Computed values

## Sr3O2(SO4) (Cmc21)
r2SCAN results
spontaneous polarisation: 0.6 μC/cm2
upper-bound estimate of the polarization reversal barrier Eb: 2.5 meV atom⁻¹
polar double-well depth (upper bound): 0.9 meV atom⁻¹
excess energy of the non-polar reference phase over the polar crystal: 0.9 meV atom⁻¹